| Compound | Symmetry | Theory | Cohesive energy with spin-orbit coupling [eV/atom] |
|---|---|---|---|
| RbCaIrH6 | #216 | DFT-r2SCAN | 3.12 |
| Mn2PtS6 | #12 | r2SCAN+rVV10 | 4.09 |
| CdI2-type HfS2 | - | r2SCAN+rVV10 | 5.95 |
| K3IrCl6 | P21/c | r2SCAN+rVV10 | 3.45 |